Simulation summary

crystal  theory  remark  threshold shift [V]  added thickness [Å]  energy per cation from its crystalline oxide [eV]
amorphous SiO2/largely crystalline HfO2 with a layer of Y-Rb oxide containing 75% Y and 25% Rb  r2SCAN meta-GGA  a learned potential made the glass  -1.014  2.660  -0.512
amorphous SiO2/largely crystalline HfO2 with an oxide layer of 75% V and 25% Ta  r2SCAN meta-GGA  a learned potential made the glass  -0.383  3.594  -0.123